- AgCu8 (R-3): EAM (force field) unit-cell volume (hexagonal axes) 338.0 Å³, number of formula units Z 3
- SnSi4C2Ge3 (Cm): GFN1-xTB (tight binding) unit-cell volume 363.7 Å³, number of atoms in the cell 20
- cadmium zinc telluride (Cd3Zn5Te8) (R3m): PET-MAD-S 1.6 (machine-learned potential) unit-cell volume (hexagonal axes) 1485 Å³, number of formula units Z 3
- Rh-Pd-Sn compound RhPd2Sn (P4/mmm): HSE06 unit-cell volume (4 atoms) 62.34 Å³
- CuAu-ordered In0.5Ga0.5Sb (P-4m2): PET-OMAD-S+D3(BJ) (machine-learned potential) unit-cell volume 121.4 Å³, number of atoms in the cell 4, volume per atom 30.35 Å³
- Hg3S2Se (Cm): Stillinger-Weber (force field) unit-cell volume 625.9 Å³, number of formula units Z 4
- 19H-SiC (P3m1): PET-OMAD-S (machine-learned potential) unit-cell volume (Z = 19) 393.6 Å³, volume per atom 10.36 Å³
- Si6CSn4Ge (P1): PET-MAD-S 1.6 (machine-learned potential) unit-cell volume (12 atoms) 269.5 Å³, volume per atom 22.46 Å³
- Li4Ba5Cd2S9 (R3m): r2SCAN+rVV10 unit-cell volume (hexagonal axes, Z = 3) 1556 Å³
- Tm-Os compound Tm11Os4 (Fm-3m): r2SCAN+rVV10 unit-cell volume (120 atoms) 2741 Å³
- calcium oxide (CaO3) (Aea2): HSE06 unit-cell volume (Z = 4) 195.7 Å³
- C10H16I2N4S2Zn (P-1): r2SCAN+rVV10 unit-cell volume 854.7 Å³, number of atoms in the cell 70, volume per atom 12.21 Å³
- Mo-W-Ir-Ni compound Mo5WIr4Ni2 (Cm): r²SCAN unit-cell volume 343.2 Å³, number of formula units Z 2
- cubic perovskite lead metastannate: r²SCAN unit-cell volume 67.23 Å³, number of formula units Z 1, volume per atom 13.45 Å³
- CsTlGeCl5Br (Imm2): r2SCANh unit-cell volume (18 atoms) 524.1 Å³, volume per atom 29.12 Å³
- zinc-blende GaN (F-43m): BLYP unit-cell volume (Z = 4) 98.40 Å³
- zinc blende aluminium antimonide: LDA unit-cell volume 230.7 Å³, number of atoms in the cell 8
- arsenic(II) sulfide (C2/m): rVV10 unit-cell volume (Z = 4) 194.2 Å³
- cobalt manganese sulfide (Co2MnS4) (Imma): r²SCAN unit-cell volume (28 atoms) 446.9 Å³
- Fe-Co-Ga compound FeCo3Ga2 (P4/mmm): r²SCAN unit-cell volume 69.72 Å³, number of formula units Z 1
- lanthanum scandium silicide (LaSc2Si4) (Immm): r²SCAN unit-cell volume 274.7 Å³, number of formula units Z 2
- MgCd3S3Se (Pmm2): r²SCAN unit-cell volume 163.2 Å³, number of formula units Z 1
- platinum palladium silicide (Pt2PdSi) (Cmcm): r²SCAN unit-cell volume (Z = 4) 236.5 Å³, volume per atom 14.78 Å³
- cubic perovskite cesium cadmium tribromide: r2SCAN+rVV10 unit-cell volume 165.9 Å³, number of formula units Z 1
- Nb-Mo compound NbMo3 (P4/mmm): PET-OMAD-S (machine-learned potential) unit-cell volume (Z = 1) 63.20 Å³
- K2MgSiO4 (Pca21): r²SCAN unit-cell volume (Z = 8) 931.2 Å³
- iron cobalt zinc arsenide (Fe2Co4ZnAs) (P4/mmm): r²SCAN unit-cell volume (Z = 1) 91.60 Å³, volume per atom 11.45 Å³
- BiFePtO6 (P-31c): r2SCAN+U unit-cell volume (18 atoms) 211.1 Å³
- NiO (R-3m): LDA+U unit-cell volume (hexagonal axes, Z = 3) 49.81 Å³, volume per atom 8.302 Å³
- Hf2TaPbB4 (Immm): r²SCAN unit-cell volume 430.7 Å³, number of atoms in the cell 32, volume per atom 13.46 Å³
- HfTi7Si7Ge (Pm): PET-OMat-S (machine-learned potential) unit-cell volume 246.4 Å³, number of atoms in the cell 16
- CmIr2P2 (P4/nmm): r²SCAN unit-cell volume (10 atoms) 163.4 Å³